Calculated properties

Compound  Symmetry  Theory  Calculated band gap E_g [eV]
Ba3CdTa2O9  P-3m1  HSE06  5.11